[r2SCAN] orthorhombic Ti3MoSi4 (#36), neutral Mo monovacancy (V_{Mo}), 32-atom cell: density of states N(E) averaged over approximately E_F ± 0.4 eV = 0.466 states/eV per atom
[r²SCAN+U+rVV10] rhombohedral LiTl2MoCl6 (#166): enthalpy of formation = -1.4 eV/atom
[r2SCAN] NaLiZnTe2 (P3m1): low-frequency dielectric constant = 11
[r2SCAN] orthorhombic MgAu2Ga3 (#71): real part of the relative permittivity at 633 nm = -12, imaginary part of the dielectric function at 633 nm = 26